Computed values

r²SCAN gives orthorhombic Al1 Ga2 La1 [Cmcm, #63] a formation energy per atom of -0.6 eV per atom.